r²SCAN run on Cs2Ir5O10 (P-1) finished: M_tot per f.u. = 0.00 μ_B
r²SCAN run on Y2ZnRuO6 (P212121) (remark: the magnetic order is undecided) finished: M_tot per f.u. = 2.0 μ_B
r²SCAN+U+rVV10 run on Cs2Cr2Cl3F3 (Cc) finished: M_tot per f.u. = 0.00 μ_B
r²SCAN run on SrInO2(NO2) (P-1) finished: M_tot per f.u. = 0.00 μ_B
r²SCAN+rVV10 run on Ho2ErB6 (P6/mmm) (remark: 4f moments left out) finished: M_tot per f.u. = 0.00 μ_B
r²SCAN run on Ti2PdAl (P4/mmm) finished: M_tot per f.u. = 0.00 μ_B
PBE+U run on Ba2Fe7Cd3O14 (C2/m) finished: M_tot per f.u. = 0.00 μ_B
r²SCAN+U run on Sr4Fe2Ga2O11 (Cmmm) finished: M_tot per f.u. = 0.00 μ_B
r²SCAN run on YZr2In (P4/mmm) finished: M_tot per f.u. = 0.00 μ_B
r²SCAN run on cubic perovskite rubidium magnesium trifluoride (Pm-3m) finished: M_tot per f.u. = 0.00 μ_B
BEEF-vdW run on Ca6Mg23 (Fm-3m) finished: M_tot per f.u. = 0.00 μ_B
r²SCAN+rVV10 run on Li2Gd2Sb2Se9 (Pbam) (remark: the magnetic order is undecided) finished: M_tot per f.u. = 0.00 μ_B